Rb₂Cu₂MnTe₄ in C2/m
functional: r2SCAN+rVV10
modulus of the copper nuclear quadrupole coupling e²Qq/h: 8.40 MHz
highest zero-field quadrupole resonance frequency of the Cu nuclei: 4.30 MHz
Vzz(Mn): -3.03 ×10²¹ V/m²
quadrupole asymmetry parameter for manganese: 0.80
modulus of the manganese nuclear quadrupole coupling e²Qq/h: 24.2 MHz
highest zero-field quadrupole resonance frequency of the Mn nuclei: 6.60 MHz